Simulation summary

Calculations on AgBiS2 (Fd-3m) with PBE yield a cell volume of 1451 Å³, a number of atoms in the cell of 64 and a volume per atom of 22.67 Å³.
With SCAN+rVV10, we obtain for Ag6GeO8S (#141) a volume of the unit cell (Z = 4) of 869.5 Å³ and a volume per atom of 13.59 Å³.
With PBE+U, we obtain for BaCo2Ge2O7 (#63) a cell volume V (48 atoms) of 753.6 Å³.
Calculations on KBeP (P63/mmc) with r2SCAN yield a unit cell volume of 124.7 Å³, a number of formula units Z of 2 and a volume per atom of 20.79 Å³.
Calculations on TiZrO4 (P-4m2) with PBEsol yield a volume of the unit cell of 62.42 Å³, a number of atoms in the cell of 6 and a volume per atom of 10.40 Å³.
Calculations on Co2SnV (#225) with PBE yield a unit cell volume (Z = 4) of 218.0 Å³.
With MACE-MPA-0 (machine-learned potential), we obtain for Na2TaNbO6 (P4/mmm) a conventional cell volume of 127.5 Å³ and a number of formula units Z of 1.
Calculations on As4Ga7P2Sb (#160) with PBEsol yield a unit-cell volume (hexagonal axes, 42 atoms) of 953.9 Å³.
With r2SCAN, we obtain for BaHfSbP (Cm) a unit cell volume of 680.9 Å³, a number of atoms in the cell of 24 and a volume per atom of 28.37 Å³.
Calculations on Zr3VCN (Imm2) with r2SCAN yield a volume of the conventional unit cell of 185.4 Å³ and a number of formula units Z of 2.
With r2SCAN+rVV10, we obtain for Al2CdN4Sn (#31) a unit cell volume of 202.6 Å³ and a number of atoms in the cell of 16.
Calculations on GeO6TiZr (#149) with r2SCAN yield a cell volume V of 97.02 Å³, a number of formula units Z of 1 and a volume per atom of 10.78 Å³.